Simulation summary

| formula | space group | method | result |
|---|---|---|---|
| Au4 Hf1 Zn3 | P4/mmm, #123 | N12 | unit cell volume (8 atoms) 132.5 Å³ |
| As1 Na1 Se1 Te1 | R3m, #160 | PET-MAD-S 1.6 (machine-learned potential) | unit cell volume (hexagonal axes, 12 atoms) 312.4 Å³ |
| Ge5 Mg2 Se12 Sn1 | P312, #149 | r2SCAN | unit cell volume 511.0 Å³; number of atoms in the cell 20 |
| B1 Ga1 In2 Sb4 | R3m, #160 | PBE | unit cell volume (hexagonal axes, Z = 3) 724.9 Å³ |
| ordered NiAs0.75P1.25 | R3, #146 | r2SCAN | unit cell volume (hexagonal axes, 36 atoms) 515.2 Å³ |
| LaMnSi2 | Cmcm | r2SCAN | unit cell volume (Z = 4) 314.1 Å³; volume per atom 19.63 Å³ |
| InAlPb2 | P4/mmm | PET-MAD-S 1.6 (machine-learned potential) | unit cell volume 109.0 Å³; number of formula units Z 1; volume per atom 27.26 Å³ |
| Ca1 Pb2 Sn1 Te4 | P2/m, #10 | r2SCAN | unit cell volume (8 atoms) 270.5 Å³ |
| RhCo | P2/m | PBEsol | unit cell volume (Z = 3) 72.67 Å³ |
| In3Al2N5 | I-4m2 | PET-OMAD-S (machine-learned potential) | unit cell volume 266.3 Å³; number of formula units Z 2 |
| antimony tritelluride | R-3m, #166 | vdW-DF-cx | unit cell volume (hexagonal axes, Z = 3) 491.0 Å³; volume per atom 32.74 Å³ |
| Ba2UNpO6 | P-1 | r2SCAN+U | unit cell volume 172.1 Å³; number of formula units Z 1; volume per atom 17.21 Å³ |
| Zr2TiSnO8 | P2 | r2SCAN | unit cell volume (Z = 1) 141.5 Å³ |
| wurtzite MgTe | P63mc | MS2 | unit cell volume 134.7 Å³; number of atoms in the cell 4 |
| Ge1 Sb1 V1 | I4mm, #107 | r2SCAN | unit cell volume 102.4 Å³; number of atoms in the cell 6 |
| C5 Ca2 Ta4 | P-3m1, #164 | r2SCAN | unit cell volume 150.6 Å³; number of formula units Z 1 |